Calculated properties

| formula | space group | method | result |
|---|---|---|---|
| orthorhombic BaInGa₂ | Pnma | r2SCAN | EFG tensor eigenvalue Vzz for Ba -0.49 ×10²¹ V/m²; EFG asymmetry parameter η at the Ba site 0.05; absolute value of the nuclear quadrupole coupling constant of barium 2.81 MHz; Ba NQR frequency ν_NQR (highest line) 1.41 MHz; EFG tensor eigenvalue Vzz for In -3.82 ×10²¹ V/m²; EFG asymmetry parameter η at the In site 0.58 |
| tetragonal YScMgZn | P4mm | r2SCAN | EFG tensor eigenvalue Vzz for Mg -0.21 ×10²¹ V/m²; EFG asymmetry parameter η at the Mg site 0.00; absolute value of the nuclear quadrupole coupling constant of magnesium 1.03 MHz; Mg NQR frequency ν_NQR (highest line) 0.309 MHz; EFG tensor eigenvalue Vzz for Zn -0.63 ×10²¹ V/m²; EFG asymmetry parameter η at the Zn site 0.00 |